Crystal & Symmetry & Case & Functional & Result & lab value \\
\hline
yttrium(III) nitride & P63/mmc, no. 194 & at 300 K & r2SCAN meta-GGA & phonon thermal conductivity (κph) 46 W/(m K); isotopically pure lattice thermal conductivity 46 W/(m K); κL at 100 nm grain size 21 W/(m K); lattice thermal diffusivity αL 23 mm²/s; CV 1.97 MJ/(m³ K); specific-heat-weighted anharmonic phonon linewidth in percent of frequency 1.4 & - \\
ZnHfN2 & P3m1, no. 156 & at 300 K & r2SCAN meta-GGA & phonon thermal conductivity (κph) 8.6 W/(m K); isotopically pure lattice thermal conductivity 8.7 W/(m K); κL at 100 nm grain size 5.7 W/(m K); lattice thermal diffusivity αL 3.2 mm²/s; CV 2.69 MJ/(m³ K); specific-heat-weighted anharmonic phonon linewidth in percent of frequency 3.3 & - \\
Ca3Al2As4 & C2/c, no. 15 & at 600 K & r2SCAN meta-GGA & a-axis phonon thermal conductivity κph 1.1 W/(m K); κL along b 1.2 W/(m K); lattice part of the thermal conductivity along c 0.94 W/(m K) & - \\
Sr4PtO6 & R-3c, no. 167 & at 600 K & r2SCAN meta-GGA & a-axis phonon thermal conductivity κph 1.9 W/(m K); κL along b 1.9 W/(m K); lattice part of the thermal conductivity along c 2.2 W/(m K) & - \\
NaBeAs & P63/mmc & at 300 K & r2SCAN meta-GGA & a-axis phonon thermal conductivity κph 14 W/(m K); κL along b 14 W/(m K); lattice part of the thermal conductivity along c 3.0 W/(m K) & - \\
Si2BP & I-42d, no. 122 & at 600 K & r2SCAN meta-GGA & a-axis phonon thermal conductivity κph 68 W/(m K); κL along b 68 W/(m K); lattice part of the thermal conductivity along c 69 W/(m K) & - \\
beta-Ge3N4 & P63/m & at 600 K & r2SCAN meta-GGA & phonon thermal conductivity (κph) 28 W/(m K); isotopically pure lattice thermal conductivity 30 W/(m K); κL at 100 nm grain size 18 W/(m K); lattice thermal diffusivity αL 9.6 mm²/s; CV 2.94 MJ/(m³ K); specific-heat-weighted anharmonic phonon linewidth in percent of frequency 0.56 & - \\
β-Ga2Se3 & Cc & at 600 K & r2SCAN meta-GGA & a-axis phonon thermal conductivity κph 2.6 W/(m K); κL along b 2.1 W/(m K); lattice part of the thermal conductivity along c 2.9 W/(m K) & - \\
X2-scandium monosilicate & C2/c, no. 15 & at 300 K & r2SCAN meta-GGA & a-axis phonon thermal conductivity κph 4.1 W/(m K); κL along b 3.4 W/(m K); lattice part of the thermal conductivity along c 3.4 W/(m K) & thermal conductivity = 7.5 W/(m K) (monoclinic C2/c, single crystal, 303 K, undoped) \\
Zn2VO4 & Imma & at 300 K & r²SCAN+U & phonon thermal conductivity (κph) 6.8 W/(m K); isotopically pure lattice thermal conductivity 6.9 W/(m K); κL at 100 nm grain size 4.5 W/(m K); lattice thermal diffusivity αL 2.2 mm²/s; CV 3.06 MJ/(m³ K); specific-heat-weighted anharmonic phonon linewidth in percent of frequency 3.6 & - \\
TmCuS2 & Pnma, no. 62 & at 300 K & r2SCAN meta-GGA & a-axis phonon thermal conductivity κph 1.9 W/(m K); κL along b 2.6 W/(m K); lattice part of the thermal conductivity along c 1.8 W/(m K) & - \\
Sn7GeO16 & Immm, no. 71 & at 300 K & r2SCAN meta-GGA & a-axis phonon thermal conductivity κph 25 W/(m K); κL along b 25 W/(m K); lattice part of the thermal conductivity along c 29 W/(m K) & - \\
calcium selenite & P21/c, no. 14 & at 600 K & r2SCAN meta-GGA & a-axis phonon thermal conductivity κph 1.3 W/(m K); κL along b 1.9 W/(m K); lattice part of the thermal conductivity along c 1.8 W/(m K) & - \\
GeSi & C2/m & at 300 K & r2SCAN meta-GGA & phonon thermal conductivity (κph) 45 W/(m K); isotopically pure lattice thermal conductivity 50 W/(m K); κL at 100 nm grain size 11 W/(m K); lattice thermal diffusivity αL 28 mm²/s; CV 1.63 MJ/(m³ K); specific-heat-weighted anharmonic phonon linewidth in percent of frequency 0.38 & - \\
PbZrS3 & Pnma, no. 62 & at 300 K & r2SCAN meta-GGA & a-axis phonon thermal conductivity κph 0.63 W/(m K); κL along b 2.6 W/(m K); lattice part of the thermal conductivity along c 0.54 W/(m K) & - \\
lutetium molybdate & C2/c, no. 15 & at 600 K & r2SCAN meta-GGA & phonon thermal conductivity (κph) 1.2 W/(m K); isotopically pure lattice thermal conductivity 1.2 W/(m K); κL at 100 nm grain size 1.1 W/(m K); lattice thermal diffusivity αL 0.40 mm²/s; CV 2.92 MJ/(m³ K); specific-heat-weighted anharmonic phonon linewidth in percent of frequency 7.5 & - \\
Cs4FeO3 & P-1, no. 2 & at 300 K & r²SCAN+U+rVV10 & phonon thermal conductivity (κph) 0.62 W/(m K); isotopically pure lattice thermal conductivity 0.62 W/(m K); κL at 100 nm grain size 0.56 W/(m K); lattice thermal diffusivity αL 0.42 mm²/s; CV 1.47 MJ/(m³ K); specific-heat-weighted anharmonic phonon linewidth in percent of frequency 7.1 & - \\
RbGa3 & I-4m2, no. 119 & at 300 K & r2SCAN meta-GGA & a-axis phonon thermal conductivity κph 1.4 W/(m K); κL along b 1.4 W/(m K); lattice part of the thermal conductivity along c 1.7 W/(m K) & - \\
PdZrF6 & P-31c, no. 163 & at 300 K & r2SCAN meta-GGA & a-axis phonon thermal conductivity κph 2.1 W/(m K); κL along b 2.1 W/(m K); lattice part of the thermal conductivity along c 3.6 W/(m K) & - \\
NaBeSb & P63/mmc & at 300 K & r2SCAN meta-GGA & phonon thermal conductivity (κph) 6.8 W/(m K); isotopically pure lattice thermal conductivity 6.9 W/(m K); κL at 100 nm grain size 4.7 W/(m K); lattice thermal diffusivity αL 4.3 mm²/s; CV 1.58 MJ/(m³ K); specific-heat-weighted anharmonic phonon linewidth in percent of frequency 2.2 & - \\
La3FeGaS7 & P63, no. 173 & at 300 K & r2SCAN meta-GGA & a-axis phonon thermal conductivity κph 0.70 W/(m K); κL along b 0.70 W/(m K); lattice part of the thermal conductivity along c 1.3 W/(m K) & - \\
RuIrF6 & R-3 & at 300 K & r2SCAN meta-GGA & phonon thermal conductivity (κph) 18 W/(m K); isotopically pure lattice thermal conductivity 18 W/(m K); κL at 100 nm grain size 11 W/(m K); lattice thermal diffusivity αL 6.7 mm²/s; CV 2.74 MJ/(m³ K); specific-heat-weighted anharmonic phonon linewidth in percent of frequency 1.9 & - \\
YTiO3 & Cc, no. 9 & at 300 K & r²SCAN+U & a-axis phonon thermal conductivity κph 4.6 W/(m K); κL along b 4.1 W/(m K); lattice part of the thermal conductivity along c 6.6 W/(m K) & - \\
rhombohedral dysprosium oxide fluoride & - & at 300 K & r2SCAN meta-GGA & phonon thermal conductivity (κph) 6.9 W/(m K); isotopically pure lattice thermal conductivity 6.9 W/(m K); κL at 100 nm grain size 4.8 W/(m K); lattice thermal diffusivity αL 2.6 mm²/s; CV 2.65 MJ/(m³ K); specific-heat-weighted anharmonic phonon linewidth in percent of frequency 2.7 & - \\
Tb2O2S & P-3m1 & at 300 K & r2SCAN meta-GGA & a-axis phonon thermal conductivity κph 18 W/(m K); κL along b 18 W/(m K); lattice part of the thermal conductivity along c 12 W/(m K) & - \\
La2P3N7 & C2/c & at 300 K & r2SCAN meta-GGA & a-axis phonon thermal conductivity κph 15 W/(m K); κL along b 14 W/(m K); lattice part of the thermal conductivity along c 17 W/(m K) & - \\
PbO2 & C2/m & at 600 K & r2SCAN meta-GGA & a-axis phonon thermal conductivity κph 3.2 W/(m K); κL along b 6.3 W/(m K); lattice part of the thermal conductivity along c 2.8 W/(m K) & - \\
distrontium divanadate & P-1, no. 2 & at 300 K & r2SCAN meta-GGA & phonon thermal conductivity (κph) 1.8 W/(m K); isotopically pure lattice thermal conductivity 1.8 W/(m K); κL at 100 nm grain size 1.5 W/(m K); lattice thermal diffusivity αL 0.82 mm²/s; CV 2.18 MJ/(m³ K); specific-heat-weighted anharmonic phonon linewidth in percent of frequency 3.6 & - \\
defect chalcopyrite CdAl2Se4 & I-4 & at 300 K & r²SCAN+rVV10 & a-axis phonon thermal conductivity κph 4.7 W/(m K); κL along b 4.7 W/(m K); lattice part of the thermal conductivity along c 4.8 W/(m K) & - \\
sodium metaniobate & R3c, no. 161 & at 600 K & r2SCAN meta-GGA & phonon thermal conductivity (κph) 2.3 W/(m K); isotopically pure lattice thermal conductivity 2.3 W/(m K); κL at 100 nm grain size 2.2 W/(m K); lattice thermal diffusivity αL 0.71 mm²/s; CV 3.23 MJ/(m³ K); specific-heat-weighted anharmonic phonon linewidth in percent of frequency 7.7 & - \\
ZnBeS2 & Cm, no. 8 & at 300 K & r2SCAN meta-GGA & a-axis phonon thermal conductivity κph 17 W/(m K); κL along b 24 W/(m K); lattice part of the thermal conductivity along c 17 W/(m K) & - \\
AgPd2(PO4)2 & Fddd, no. 70 & at 600 K & r2SCAN meta-GGA & a-axis phonon thermal conductivity κph 3.6 W/(m K); κL along b 1.9 W/(m K); lattice part of the thermal conductivity along c 2.6 W/(m K) & - \\